formula, space group, functional, remark, result
Pb2ZrSnO6, P4mm, DFT (LDA), -, unit cell volume (Z = 1) 136.1 Å³; volume per atom 13.61 Å³
CsSc₁₀Hf₄Te₂₄, C2/m, DFT (PBEsol), -, unit cell volume 2547 Å³; number of atoms in the cell 78
SrIrCd₂, Cm, DFT (r2SCAN), -, cell volume V 205.1 Å³; number of formula units Z 2
cubic perovskite FeBiO₃, -, DFT (r2SCAN), -, cell volume 57.76 Å³; number of atoms in the cell 5; volume per atom 11.55 Å³
WTe₂, R3m, DFT (LDA), -, "volume of the conventional unit cell (hexagonal axes, 9 atoms) 220.4 Å³"
Sc₄AgZn₂Al, C2, DFT (r2SCAN), -, unit cell volume 920.7 Å³; number of formula units Z 6
MnFe2F8, I-42m, DFT (r2SCAN), not the ground state, conventional cell volume 252.2 Å³; number of formula units Z 2
Ni₆BSn₂, Fm-3m, PET-OMat-S (machine-learned potential), -, volume of the conventional unit cell 440.5 Å³; number of formula units Z 4
MnGaB, C2/m, DFT (r2SCAN), -, cell volume V (12 atoms) 124.0 Å³
NiAs-type PtPb, -, LAK, -, unit cell volume 98.56 Å³; number of atoms in the cell 4; volume per atom 24.64 Å³
Mg4NiO5, P63/mmc, r2SCAN+U, -, cell volume (20 atoms) 185.8 Å³
CrCo, Pnma, MACE-MPA-0 (machine-learned potential), -, volume of the conventional unit cell 86.91 Å³; number of atoms in the cell 8
P₂O₃, Fd-3m, rev-vdW-DF2, -, conventional cell volume 1328 Å³; number of atoms in the cell 80
ErAsTe, Pnma, DFT (r2SCAN), -, unit cell volume 297.0 Å³; number of atoms in the cell 12; volume per atom 24.75 Å³
Cs₃CuSiPoTe₃, P2₁2₁2₁, hybrid DFT (HSE06), -, unit cell volume 1510 Å³; number of atoms in the cell 36
TiVF6, I4/mmm, DFT (r2SCAN), -, conventional cell volume 237.2 Å³; number of atoms in the cell 16